Simulation summary

Formula; Space group; Case; Functional; Result
CoPtO₂ delafossite; -; +4.5% equibiaxial strain in (0001); r2SCAN meta-GGA; atomic volume 11.0 A^3/atom
ZnBe2MoN4; Pc; -; the RPA on the volume (on PBEsol's orbitals); RPA atomic volume 9.89 A^3/atom
MnCs₃O₄; No. 44; -; r²SCAN+U; crystal density 4.58 g/cm^3
Ge₃O₄F₄; No. 8; -; r²SCAN+rVV10; calculated bandgap 3.24 eV
OsScSi; No. 189; -; r2SCAN meta-GGA; "crystal density 9.52 g/cm^3; cohesive energy 6.49 eV atom⁻¹; density of states at the Fermi energy 0.22 per eV per atom"
NbNaS₂; No. 194; -; PBE0@PBE; calculated bandgap 1.64 eV
Cd₄NaAs₃; No. 166; -; r2SCAN meta-GGA; "crystal density 5.89 g/cm^3; E_hull (compound itself excluded from the hull) -9 meV per atom; cohesive energy 2.06 eV atom⁻¹; density of states at the Fermi energy 0.00 per eV per atom"
Ga₂AgTi; No. 156; -; DFT (PBEsol); atomic volume 16.6 A^3/atom